DFT results

## rhombohedral Zn₂Sc₂O₅ (space group No. 160)
r2SCAN results
formation enthalpy: -2.77 eV/atom

## rhombohedral Sc₄Ir₃Zn (space group No. 166)
r2SCAN results
resistivity × MFP, worst axis: 19.8 ×10⁻¹⁶ Ω m²

## tetragonal Ti₂TaZn (space group No. 123)
r2SCAN results
magnitude of C_Q(Ta): 1185 MHz
maximum tantalum nuclear quadrupole resonance (NQR) frequency: 254 MHz
zinc electric field gradient (V_zz): -4.58 ×10²¹ V/m²
asymmetry parameter of the electric field gradient at Zn: 0.00
magnitude of C_Q(Zn): 13.5 MHz
maximum zinc nuclear quadrupole resonance (NQR) frequency: 4.05 MHz

## monoclinic ZnAsP (space group No. 5)
r2SCAN+rVV10 results
atomic volume: 19.6 Å^3/atom

## Sr2ZrIrO6 (space group Fm-3m)
r2SCAN results
absorption cross section per particle volume (C_abs/V) for a small sphere immersed in water, 400 to 700 nm: 0.79 μm²/μm³
absorption cross section per particle volume (C_abs/V) for a small sphere immersed in water, 700 to 1350 nm: 2.2 μm²/μm³

## tetragonal BeZnSi₂P₄ (space group No. 82), substitutional chromium on the beryllium site (Cr_Be)
the study of a defect in HSE06 (with r2SCAN's lattice and size correction) results
donor level below the CBM (HSE06): 1.57 eV
HSE06 acceptor ionisation energy of the defect, measured from the top of the valence band: 1.59 eV
deepest defect level from the nearest band edge (HSE06): 0.39 eV

## orthorhombic Sc₅Cu₂Al₄ (space group No. 55)
r2SCAN results
interband contribution to ε_2 at 0.5 eV: 49
interband contribution to ε_2 at 0.75 eV: 42
interband contribution to ε_2 at 1 eV: 35
interband contribution to ε_2 at 1.25 eV: 31
interband contribution to ε_2 at 1.5 eV: 26
interband contribution to ε_2 at 2 eV: 21

## monoclinic BaZn₁₁Al (space group No. 12)
r2SCAN results
5p-projected electron count per Ba site in the occupied bands: 6.0
DOS-weighted average of E − E_F over occupied Ba 5p states: -13.17 eV
3d-projected electron count per Zn site in the occupied bands: 10
DOS-weighted average of E − E_F over occupied Zn 3d states: -7.70 eV
3p-projected electron count per Al site in the occupied bands: 3.5
DOS-weighted average of E − E_F over occupied Al 3p states: -3.73 eV